Simulation summary

formula	space group	system	method	result	observed
Sr₄MnO₅ (strontium manganese oxide)	R-3m, no. 166	-	r²SCAN+U	ρ 5.11 g/cm3	-
Np1 S1 Se1	Cmcm, no. 63	-	r²SCAN	ρ 8.00 g/cm3; E_hull (compound itself excluded from the hull) -38 meV per atom; E_coh 5.10 eV atom⁻¹; electronic DOS g(E_F) 0.63 per eV per atom	-
Al2 P4 Si1 Zn1	Pmc2₁, no. 26	-	r²SCAN+rVV10	ρ 2.87 g/cm3; E_coh 4.08 eV atom⁻¹	-
fluorite-type AuIn₂	-	+1.6% biaxial strain in the (001) plane	GGA-PBEsol	ρ 9.983 g/cm3; mean distance to the closest neighbouring atom 2.847 Å; minimum first-shell distance around Au 2.847 Å; distance from Au to its farthest first-shell neighbor 2.847 Å; relative change in the (001) interplanar spacing -1.891 %	unstrained AuIn2 (Fm-3m): density 10.3 g/cm³